LiSmCu2P2 in P-3m1 by r²SCAN -> Re(ε) at 633 nm 8.4, imaginary part of the dielectric function at 633 nm 14
Zn4AgRh in C2/m by r²SCAN -> Re(ε) at 633 nm -7.0, imaginary part of the dielectric function at 633 nm 14
AlCo5Mg2B2 in P4/mbm by r²SCAN -> Re(ε) at 633 nm -0.27, imaginary part of the dielectric function at 633 nm 15
Au2AgIn in I-4m2 by r²SCAN -> Re(ε) at 633 nm -20, imaginary part of the dielectric function at 633 nm 14